DFT results

At the PBEsol + SOC level, ThNi2B2C (space group I4/mmm) shows a resistivity at 300 K with current parallel to a of 20 uOhm cm and a ρ_c(300 K) of 33 uOhm cm.